Task: estimate the r2SCAN+rVV10 result for LiGa2AlTe3 in P2/c, #13.
Answer: net moment 0.00 μB/formula unit

Q: What does r2SCAN meta-GGA give for ScFe2Al4 in I4/mmm, #139?
A: The net moment is 0.8 μB/formula unit.

Task: estimate the PBEsol+SOC result for Zn2VO4 in C2/m, #12.
Answer: net moment 1.00 μB/formula unit

Q: What does r2SCAN meta-GGA give for NbF5 in C2/c, #15?
A: The net moment is 0.00 μB/formula unit.

Task: estimate the DFT (PBEsol) result for SbRuF6 in R-3 (remark: another spin order may be lower).
Answer: net moment 1.00 μB/formula unit

Task: estimate the r2SCAN meta-GGA result for ScGaN2 in Pmc21.
Answer: net moment 0.00 μB/formula unit

Q: What does DFT (PBEsol) give for LiSbF4 in P2_1, #4?
A: The net moment is 0.00 μB/formula unit.

Task: estimate the r2SCAN meta-GGA result for Hf5Si3 in I4/mcm.
Answer: net moment 0.00 μB/formula unit